First-principles data

formula & theory & IR intensity of the strongest mode [km/mol per formula unit] & summed intensity of all IR-active modes per unit volume [km/mol per Å³] & strength of the most intense infrared absorption line normalised to the summed strength of all lines [%] & frequency of the highest optical mode at q = 0 neglecting LO–TO splitting [cm-1] \\
\hline
double perovskite Sr$_2$LuBiO$_6$ & r²SCAN+rVV10 & 1036 & 52.83 & 14 & 676 \\